DFT results

revTPSS gives Ge4Si3C [Pm] a unit cell volume of 149.8 Å³, a number of formula units Z of 1 and a volume per atom of 18.73 Å³. r²SCAN gives La3RhSe2 [Immm] a cell volume V (Z = 2) of 340.1 Å³. N12 gives Fe5Si [C2/m] a unit-cell volume (Z = 2) of 129.5 Å³ and a volume per atom of 10.80 Å³. PET-OMAD-S (machine-learned potential) gives ScInS2 [R3m] a unit-cell volume (hexagonal axes, Z = 3) of 258.3 Å³. GGA-PBEsol gives InAlN2 [R3m] a unit cell volume (hexagonal axes, 12 atoms) of 154.7 Å³. r2SCAN+U gives BaHo2NiO5 [Immm] a unit cell volume of 243.0 Å³ and a number of atoms in the cell of 18. r2SCAN+rVV10 predicts that HfRh2Ni [P4/mmm] has a volume of the conventional unit cell of 56.52 Å³ and a number of formula units Z of 1. PBE0 predicts that MgCu2-type ScAl2 has a volume of the conventional unit cell (24 atoms) of 431.5 Å³.